Computed values

Crystal; Theory; Computed lower sheet's gap [eV]; Computed upper sheet's gap [eV]
CaFI/TiNBr vdW heterojunction; HSE06 with r²SCAN's spin-orbit shift; 1.60; 5.25